First-principles data

KInS$_{2}$ (C2/c, no. 15) by HSE06+D3 => unit cell volume (Z = 16) 1711 Å³